At the r2SCAN+rVV10 level, CuAu-type NaBi shows a smallest principal plasma frequency ħω_p of 3.35 eV, a flat-surface absorptance averaged over the solar spectrum of 25 %, a −Re(ε)/Im(ε) at a wavelength of 555 nm of 6.99, an optical reflectivity at a wavelength of 555 nm of 72 % and a polarised reflectance contrast ΔR at 555 nm of 74 points. According to DFT (PBE), MgAu (P4/nmm, #129) has a density of electronic states g(E) within roughly 0.2 eV on either side of the Fermi level of 0.352 states/eV per atom and an average vF of 9.341 10⁵ m/s. According to r2SCAN, from the optical spectrum, SrMgSn3 (I4mm) has an intraband plasma frequency of 5.47 eV. At the DFT (PBEsol) level, normal spinel Mg₂SnO₄ shows a min. optical phonon freq. at Γ (imag. as negative) of 145.4 cm⁻¹, a directionally averaged lattice thermal conductivity κL at 300 K of 25.39 W/m-K and an average lattice thermal conductivity of the isotopically pure crystal at 300 K of 26.49 W/m-K. At the r2SCAN+rVV10 level, TlAuSe (P6₃/mmc, #194) shows a V/N of 25.7 Å³ per atom. According to r2SCAN meta-GGA, MoTcN₁₀Cl₅ (Pm, #6) has a net spin moment of 0.12 μB per atom. According to WC, CoRu₃Ge₂Si₂ (Pm, #6) has a theoretical band gap of 0.00 eV. At the HSE06 hybrid DFT level, TlAuCl₄ (P1̄, #2) shows a theoretical band gap of 2.10 eV. Experiment gives BaVS3 (hexagonal, P63/mmc) a density of 4.28 g/cm³ (X-ray diffraction). According to r2SCAN meta-GGA, BaVS3 (Cmc21) has a mass per unit volume of 4.05 g cm⁻³ and an E_coh per atom of 4.77 eV atom⁻¹. According to r2SCAN meta-GGA, Y₃Sn (I4̄, #82) has an enthalpy of formation of -0.52 eV atom⁻¹. At the r2SCAN+rVV10 level, Ba₂N₂Cl (C2/c, #15) shows a ratio of the largest to the intermediate principal plasma frequency of 2.8. According to r2SCAN meta-GGA, NbCoB (Pnma, #62) has a maximum magnetic moment on an individual atom of 0.32 Bohr magnetons, a magnetization of 0.13 T, a magnitude of the spin polarization at the Fermi level of 12 % and an energy of the lowest non-ferromagnetic order relative to the ferromagnetic state of 1 meV per magnetic atom. According to DFT (PBEsol), rock-salt BaTe (Fm-3m) (+2% biaxial strain in the (110) plane, other dimensions held) has a nearest-neighbor distance averaged over all atoms of 3.509 Å, a smallest first-neighbour distance of tellurium of 3.509 Å and a largest Te–ligand distance in the first coordination shell of 3.544 Å. At the DFT (PBEsol) level, NiCu₂Al₃ (P4/mmm, #123) shows a min. optical phonon freq. at Γ (imag. as negative) of 126.9 cm⁻¹. At the r2SCAN+D4 level, Cu₂WSe₄ (Pma2, #28) shows a m*_DOS,e of 0.96 m0, a smallest splitting between the lowest and next conduction bands near the conduction band minimum of 0.50 eV, a smallest principal value of the conduction-band effective mass tensor of 0.76 m0, a heaviest principal electron mass of 1.51 m0, a vertical energy gap from the conduction band edge to the next band up of 0.72 eV and a hole DOS mass of 1.11 m0. According to DFT (PBE), Ti₂Co₂SnSb (I4̄2d, #122) has a mass per unit volume of 7.26 g cm⁻³, an energy above the lowest-energy combination of other phases of 41 meV per atom, an E_coh per atom of 4.89 eV atom⁻¹ and an electronic DOS g(EF) of 1.53 per eV per atom.